compound, symmetry, case, theory, remark, result
CdInSbTe, R3m, Mg on In's site, DFT-HSE06, -, acceptor ionization energy (−/0) 0.03 eV; (−/0) thermodynamic transition level below the conduction band edge 0.78 eV
Ti₃WN₂, "Imm2, no. 44", -, DFT-PBEsol, -, ΔEf -1.2 eV per atom
Nb₃WAl₂C₂, "P3m1, no. 156", -, DFT-r2SCAN, -, average DOS within approximately ±0.2 eV of the Fermi level 0.349 states/eV per atom; polycrystalline shear modulus in the Voigt-Reuss-Hill approximation 124.6 GPa; polycrystalline Young's modulus (Hill) 308.0 GPa; C11 340.0 GPa; C12 95.86 GPa; C13 140.2 GPa
Na2CdSn, P63/mmc, -, DFT-r2SCAN, -, "lightness (L*) 78; CIELAB a* (+ red, − green) -5; CIELAB b* -4; CIELAB chroma C* 6"
Rb2AgMg2F7, I4/mmm, -, r²SCAN+SOC, -, valence-band spin splitting 0.00 meV; valence-band spin-splitting coefficient α 0.00 eV Å; SOC-induced conduction-band spin splitting 0.00 meV; spin-splitting parameter α of the conduction band 0.00 eV Å
C₆H₁₂N₂O₂S, "P1̄, no. 2", -, r²SCAN+rVV10, -, B/G 1.49; longitudinal sound velocity 4.14 km/s; transverse sound velocity 2.47 km/s; vm 2.73 km/s; Debye temperature (ΘD) 402 K; minimum lattice thermal conductivity κ_min 1.2 W/(m K)
CsMnSn₃O₈, "P1, no. 1", -, r²SCAN+U, -, zz component of the Cs electric-field-gradient tensor in its principal axis system 6.02 ×10²¹ V/m²; Cs quadrupolar asymmetry parameter ηQ 0.74; Cs quadrupolar coupling constant CQ (absolute value) 0.499 MHz; highest Cs NQR frequency 0.101 MHz; zz component of the Mn electric-field-gradient tensor in its principal axis system -2.44 ×10²¹ V/m²; Mn quadrupolar asymmetry parameter ηQ 0.85
SiB3, Imma, "N on Si's site, site 8i at 0.23 0.25 0.56", r²SCAN with HSE06 band edges, further charges may be stable, acceptor ionization energy (−/0) 1.25 eV; (−/0) thermodynamic transition level below the conduction band edge 0.93 eV